Computed values

Compound & Space group & Functional & Largest longitudinal piezoelectric stress constant [C/m2] & Maximum longitudinal piezoelectric strain coefficient [pC/N] & Largest piezoelectric shear constant d [pC/N] & Absolute value of the hydrostatic piezoelectric charge coefficient [pC/N] & Effective g$_{33}$ along the optimum direction [mV m/N] & Maximum thickness-mode electromechanical coupling coefficient k_t² [%] \\
\hline
SiPN$_{3}$ & No. 9 & r2SCAN & 0.44 & 2.2 & 4.5 & 0.9 & 31.1 & 0.9 \\
AgIn$_{2}$SbTe$_{2}$ & No. 36 & r²SCAN+rVV10 and r²SCAN & 0.18 & 2.6 & 8.0 & 3.4 & 17.5 & 0.3 \\